Computed values

formula  symmetry  method  width of the clear window above the lowest plasmon [eV]  width of the hyperbolic range of photon energy [eV]  chroma C*  lightness L*  redness a*  yellowness b*
MoV5Ca2Sr4O18  P4/mmm  r2SCAN meta-GGA  1.18  0.18  28  35  21  -17
CrBa3Se5  P63/mcm  r2SCAN meta-GGA  0.00  1.14  4  55  -3  3